First-principles data

When TlLuS2 [R-3m] is calculated with r²SCAN, the bulk modulus is 52 GPa.

We ran r²SCAN on LaCoRhSn2 [P4/nmm] and found that its bulk modulus is 97 GPa.

When BaCaGe4Se10 [P1, no. 1] is calculated with SevenNet-l3i5 (machine-learned potential), the bulk modulus is 23 GPa.

We ran r²SCAN on BeGeAs2 [Pmc21, no. 26] and found that its bulk modulus is 77 GPa.